1. iron vanadate (Imma): r2SCAN+U energy above the hull (EAH) 38 meV per atom, ρ_calc 4.52 g/cm3; vs experiment: FeVO4 (P-1): density = 3.68 g/cm³
2. RbSnBr₂Cl (I4/mcm): r2SCAN shifted to the HSE06 gap with spin–orbit coupling long-wavelength refractive index 2.25, high-frequency dielectric constant 5.05, refractive index at a wavelength of 589 nm 2.51, zero-frequency electronic birefringence Δn(0) 0.085, Δn at 589 nm 0.168, direct absorption edge (α = 1 μm⁻¹) 1.23 eV
3. La5Pb3As (P63/mcm): HSE06 hybrid DFT computed E_g^SOC 0.00 eV
4. AlSb/In0.4375Ga0.5625As0.5Sb0.5 on AlSb(001): HSE06 with spin–orbit coupling CBO (In₀.₄₃₇₅Ga₀.₅₆₂₅As₀.₅Sb₀.₅ − AlSb) -1.074 eV, VBO (AlSb − In₀.₄₃₇₅Ga₀.₅₆₂₅As₀.₅Sb₀.₅) -0.268 eV, computed band gap E_g of AlSb 1.543 eV, computed band gap E_g of In₀.₄₃₇₅Ga₀.₅₆₂₅As₀.₅Sb₀.₅ 0.201 eV